DFT results

According to HSEsol, Mg7HgCd8Te8Se8 in P1 has a unit-cell volume of 963.2 Å³, a number of formula units Z of 1 and a volume per atom of 30.10 Å³.